DFT results

Q: What does DFT (r2SCAN) give for α-neodymium metaborate (calculated at 600 K)?
A: The median phonon mean free path for heat conduction is 2.6 nm, the thermal-conductivity-weighted median phonon group velocity is 3.5 km s⁻¹ and the median lifetime of heat-carrying phonons is 1.4 ps.

Task: estimate the r²SCAN shifted to the HSE06 gap result for orthorhombic F5 Ra1 Rh1 in Immm, No. 71.
Answer: n∞ 1.69, electronic contribution to the dielectric constant 2.85, refractive index at 589 nm 1.72, optical birefringence (λ → ∞) 0.077, birefringence at a wavelength of 589 nm 0.083 and lowest photon energy with direct absorption coefficient α_dir ≥ 1 μm⁻¹ 2.57 eV

Q: What does DFT (r2SCAN) give for Sc4RhGe8 in Pmm2?
A: The Im ε_inter at ħω = 0.5 eV is 97, the Im ε_inter at ħω = 0.75 eV is 67, the Im ε_inter at ħω = 1 eV is 41, the Im ε_inter at ħω = 1.25 eV is 26, the Im ε_inter at ħω = 1.5 eV is 22 and the Im ε_inter at ħω = 2 eV is 21.

Task: estimate the DFT (r2SCAN) result for tetragonal Ba1 La1 O4 Sc1 in I4mm, No. 107.
Answer: electric field gradient Vzz at Ba -10.9 ×10²¹ V/m², η of the EFG at Ba 0.00, magnitude of the Ba quadrupole coupling constant 62.4 MHz, maximum barium nuclear quadrupole resonance (NQR) frequency 31.2 MHz, electric field gradient Vzz at La -14.3 ×10²¹ V/m² and η of the EFG at La 0.00

Q: What does DFT (r2SCAN) give for tetragonal dichromium boride?
A: The ρλ product along the least favorable axis is 13.5 ×10⁻¹⁶ Ω m².

Task: estimate the DFT (r2SCAN) result for the (0001) surface of Zr2GaC in P63/mmc (slab: large).
Answer: hydrogen adsorption energy calculated with the r²SCAN functional -1.55 eV

Q: What does mBEEF give for rhombohedral Mg1 O2 Zn1 in R-3m, No. 166 (shear strain of +5.4% between the [0001] and [11-20] directions)?
A: The E(ε) − E(0) is 7.349 meV atom⁻¹ and the τ_shear is 4.244 GPa.

Task: estimate the DFT (PBEsol) result for FeCoB2 in Pmc21.
Answer: fully quasi-harmonic average linear thermal expansivity at 300 K using the PBEsol functional 7.0 ×10⁻⁶ K⁻¹ and degree of cancellation of the positive part of the thermal expansion by negative-γ phonon modes at 300 K with the PBEsol functional 0.00 %

Task: estimate the r²SCAN+U result for a (11-1)-oriented surface of monoclinic La1 Mo1 O4 in C2/c, No. 15 (terminated by half a plane of O, with Mo, O, O, La, O, O, La, O, O, Mo, 2 O and Mo beneath).
Answer: Δz of surface O (positive away from the slab center) 0.51 Å

Task: estimate the DFT (r2SCAN) result for SrVTeO6 in P312.
Answer: mean vibrational wavenumber of the Sr sublattice 120 cm⁻¹, mean vibrational wavenumber of the V sublattice 314 cm⁻¹, mean vibrational wavenumber of the Te sublattice 239 cm⁻¹ and mean vibrational wavenumber of the O sublattice 446 cm⁻¹

Q: What does DFT (r2SCAN) give for tetragonal Au2 Zr1 in I4/mmm, No. 139?
A: The plasma frequency is 2.64 eV, the root-mean-square Fermi velocity is 3.75 ×10⁵ m/s, the electrical resistivity times electron MFP is 30.5 ×10⁻¹⁶ Ω m², the lowest plasma frequency ωp is 2.25 eV, the max. plasma freq. is 2.81 eV and the resistivity × MFP along the best axis is 26.7 ×10⁻¹⁶ Ω m².

Task: estimate the DFT (r2SCAN) result for trigonal Hf6 O1 in P-31m, No. 162.
Answer: wavelength of the reflectance dip 620 nm and R_min at the reflectivity dip 50 %